DFT-PBEsol gives niobium tantalum ruthenium carbide (NbTaRuC) (space group P-6m2, No. 187) an average volume per atom of 13.5 Å³/atom.